Calculated properties

crystal & symmetry & method & calculated energy difference ΔE (absorption onset minus band gap) [eV] & direct absorption onset at α = 10 μm⁻¹ [eV] & α$_{direct}$ at λ = 589 nm [per μm] & ideal solar cell efficiency η (thickness L = 0.5 μm, direct absorption) [%] \\
\hline
Lu$_3$BiO$_3$ & C2/m & r²SCAN shifted to the HSE06 gap & 0.47 & 1.49 & 11 & 10.2 \\
LaBi5O9 & Cm & r²SCAN shifted to the HSE06 gap & 0.49 & 3.64 & 0.00 & 9.6 \\
Ba$_3$Ga$_2$Sb$_4$ & C2/c & r²SCAN+rVV10 shifted to the HSE06 gap & 0.53 & 1.68 & 27 & 18.7 \\
K3Ag3Bi2 & R-3m & r²SCAN shifted to the HSE06 gap with spin–orbit coupling & 0.05 & 1.86 & 31 & 31.0 \\
CuPtTeO$_6$ & C2/c & r²SCAN shifted to the HSE06 gap & 0.11 & 2.89 & 0.00 & 9.1 \\
In$_4$Te$_3$ & Pnnm & r²SCAN+rVV10 shifted to the HSE06 gap & 0.04 & 1.41 & 34 & 12.4 \\
Na2BiNpO6 & P21/c & r²SCAN shifted to the HSE06 gap & 0.77 & 2.85 & 0.25 & 9.7 \\
Ba$_3$ZnON$_2$ & P4/mmm & r²SCAN shifted to the HSE06 gap & 0.01 & 2.85 & 5.9 & 32.4 \\
C$_{19}$H$_{11}$NO$_2$ & Pc & r²SCAN+rVV10 shifted to the HSE06 gap & 0.00 & 2.16 & 0.00 & 19.8 \\
Rb$_2$Ce$_2$PaSe$_6$ & C2/m & r²SCAN+rVV10 shifted to the HSE06 gap & 0.04 & 4.31 & 0.00 & 13.7 \\
C$_{15}$H$_7$NO$_3$S & P-1 & r²SCAN+rVV10 shifted to the HSE06 gap & 0.06 & 2.58 & 0.00 & 11.5 \\
Ag$_2$Sn$_3$Se$_4$ & C2/m & r²SCAN+rVV10 shifted to the HSE06 gap & 0.05 & 1.26 & 49 & 14.5 \\